Within PET-MAD-S 1.6 (machine-learned potential), MoVC2 (R-3m) is found to have a lowest zone-center optical phonon frequency (negative if imaginary) of -33.98 1/cm. K4ZnAsP (R3m, No. 160) was studied in PET-OMAD-S (machine-learned potential), where its G_Hill equals 7.33 GPa, its isotropic Young's modulus in the Voigt–Reuss–Hill (VRH) scheme equals 19.20 GPa, its ω_max(Γ) of the simulation cell equals 395.4 1/cm, its mixing energy relative to K4ZnP2 and K4ZnAs2 in the R-3m structure equals 0.849 meV atom⁻¹, its Voigt-Reuss-Hill Poisson ratio ν_VRH equals 0.309 and its polycrystalline longitudinal elastic wave velocity vl equals 3.423 km/s.